Computed values

According to r2SCAN+rVV10, BaSnSb₂ (barium tin antimonide) [Pnma] has an E_form of -0.58 eV per atom. At the r²SCAN level, the Pd-Au-Sn compound PdAuSn₄ [P4/mmm] shows an E_form of -0.18 eV per atom. At the rMS-RPBEl level, Cs₄HF₂Br [Pmmm] (remark: doubtful: it includes the strain energy of another functional's geometry) shows an E_form of -1.67 eV per atom. According to HSE06, the Ir-Fe compound IrFe₈ [I4/mmm] (remark: doubtful: it relaxed to a cell whose proportions differ from the given one's by over 8%) has an E_form of -0.09 eV per atom. According to r²SCAN, CaPdSi (calcium palladium silicide) [Pnma] has an E_form of -0.77 eV per atom. According to r²SCAN, CrTe [Fm-3m] has an E_form of -0.36 eV per atom. At the r2SCAN+D4 level, the Ba-La-Cu compound BaLaCu₄ [P6/mmm] (remark: doubtful: it includes the strain energy of another functional's geometry) shows an E_form of -0.07 eV per atom. At the r²SCAN level, FeSn2 [Fmmm] (remark: doubtful: it includes the strain energy of another functional's geometry) shows an E_form of 0.14 eV per atom. At the r2SCAN+rVV10 level, PtSiSb₂ [Cmc2₁] shows an E_form of -0.37 eV per atom. According to r²SCAN, RaAu₂Br₆ (radium gold bromide) [Immm] has an E_form of -1.05 eV per atom. According to r2SCAN+rVV10, Cs2AgPuCl6 [Fm-3m] has an E_form of -2.12 eV per atom. At the HSE06+D3 level, PbSbS2F [C2/m] shows an E_form of -0.95 eV per atom. According to r2SCAN+rVV10, Rb2AgScI6 [Fm-3m] has an E_form of -1.29 eV per atom. According to r2SCAN+U+rVV10, CuAs2O4 [P42/mbc] has an E_form of -1.20 eV per atom. According to MS2, the W-Cu-Ga compound W₄CuGa [I422] (remark: doubtful: it includes the strain energy of another functional's geometry) has an E_form of 0.27 eV per atom. According to r²SCAN, InGa₂AlAs₄ (indium gallium aluminum arsenide) [R3m] has an E_form of -0.46 eV per atom. At the r²SCAN level, Pd₆SnAs (palladium tin arsenide) [P4/mmm] shows an E_form of -0.33 eV per atom. At the r²SCAN level, KLiCdO₂ (potassium lithium cadmium oxide) [C2/m] shows an E_form of -1.49 eV per atom. At the r2SCAN+rVV10 level, Cs3ScV2O8 [P-3m1] shows an E_form of -2.82 eV per atom. According to r²SCAN, the Co-Ir compound Co₅Ir [Cmmm] has an E_form of 0.02 eV per atom. According to r2SCAN+rVV10, La₅As₄O [I4] has an E_form of -2.01 eV per atom. According to r²SCAN, the Y-Zn-Ga compound Y₂ZnGa₂ [P4/mbm] has an E_form of -0.62 eV per atom. According to AM05, Zr6Al3CN2 [C2/m] has an E_form of -1.06 eV per atom. According to TM, the Sc-Pt-Cd compound ScPt₂Cd [Fm-3m] has an E_form of -0.77 eV per atom.